DFT results

Formula  Symmetry  System  Method  Remark  Result
YLiKF5  #14  conduction electrons  r2SCAN + SOC  -  Seebeck coefficient at 600 K (doping 1e+18 per cm³) -530 μV/K; Seebeck coefficient at 600 K (doping 1e+19 per cm³) -333 μV/K; Seebeck coefficient at 600 K (doping 1e+20 per cm³) -153 μV/K
PdGa2  Fm-3m  -  r2SCAN meta-GGA  -  phonon-limited resistivity at 300 K along the best direction in r2SCAN 12.88 μΩ cm; ratio of the highest to the lowest resistivity by direction in r2SCAN 1.00; phonon-limited resistivity at 77 K by Ziman's formula 2.73 μΩ cm; rise of the phonon-limited resistivity with temperature at 300 K in r2SCAN 0.344 % per K; Drude lifetime of the electrons at 300 K in r2SCAN 5.1 fs; plasma energy in r2SCAN 8.66 eV
ZnAgPd2  #225  at 12 GPa  HISS  -  calculated band gap 0.00 eV
Mn9Mg4O13  #160  -  r2SCAN+U  -  energy of formation -2.29 eV/atom
InAu4Sr  #216  -  r2SCAN meta-GGA  -  unscreened plasma energy of free electrons 4.80 eV; lowest plasmon 9.25 eV; plasmonic quality −ε1/ε2 at 633 nm 0.66; sunlight absorbed by an opaque piece 36 %; daylight through a 10 nm film 31 %; mean interband ε2 from 800 to 2500 nm 34
BiInTe2  R3m  -  r2SCAN+rVV10  -  volume 34.2 Å³/atom
Sn3Pd2IrY3  #189  -  r2SCAN meta-GGA  -  field gradient's asymmetry (Y) 0.98; field gradient Vzz (Pd) 16.4 ×10²¹ V/m²; field gradient's asymmetry (Pd) 0.00; quadrupole coupling size (Pd) 262 MHz; highest NQR line (Pd) 78.7 MHz
TaIrO4  #109  -  r2SCAN + SOC  The undoped crystal's own electrons and holes change the coefficient by 10 μV/K or more up to 10¹⁸ per cm³ at 900 K, and the second set's often at heavier doping and lower temperature too. Those values hang on the gap, and on giving electrons and holes the same relaxation time. r2SCAN usually makes a gap too narrow. HSE06 gives these bands a gap of 2.34 eV  undoped Seebeck coefficient (900 K) -93 μV/K
Zn2PtNi5  #65  -  r2SCAN meta-GGA  -  mean Bader charge (Ni) -0.01 e; mean Bader charge (Pt) -0.81 e; mean Bader charge (Zn) 0.42 e
Zn9Zr2Y  #166  -  r2SCAN meta-GGA  -  electrons per atom (filled shells, Y 4d) 2.8; band centre from the Fermi level (filled shells, Y 4d) -2.13 eV; electrons per atom (filled shells, Zr 4d) 3.6; band centre from the Fermi level (filled shells, Zr 4d) -1.58 eV; electrons per atom (filled shells, Zn 3d) 10; band centre from the Fermi level (filled shells, Zn 3d) -7.51 eV
Pd9Mn2V  #123  -  r2SCAN meta-GGA  -  net moment 0.66 μB/atom
W3VCrN5  R3m  at 3 GPa  HSE12s  not the ground state  net moment 0.47 μB/atom
Cr4InS8  #216  -  r2SCAN + SOC  -  orbital moments (spins along a, Cr) -0.027 μB
H-LaBO3  -  zirconium-on-lanthanum substitution (Zr_{La})  r2SCAN with HSE06 band edges  further charges may be stable  transition level above valence band (+1/0) 4.87 eV; transition level below conduction band (+1/0) 1.38 eV; transition level above valence band (0/-1) 5.38 eV; transition level below conduction band (0/-1) 0.87 eV; transition level above valence band (-1/-3) 5.50 eV; transition level below conduction band (-1/-3) 0.75 eV
ZrTe5  #63  -  r2SCAN+rVV10  -  bulk over shear modulus 2.03; longitudinal sound speed 2.63 km/s; transverse sound speed 1.43 km/s; mean sound speed 1.60 km/s; Debye temperature 147 K; minimum lattice thermal conductivity 0.29 W/(m K)
NbGd3O7  #62  -  r2SCAN meta-GGA  -  electron density of states mass 4.8 m_e; effective density of conduction states at 300 K 2.7e+20 per cm³; distance to the next conduction band of its spin 0.00 eV; hole mass 2.6 m_e; hole density of states mass 3.1 m_e; effective density of valence states at 300 K 1.3e+20 per cm³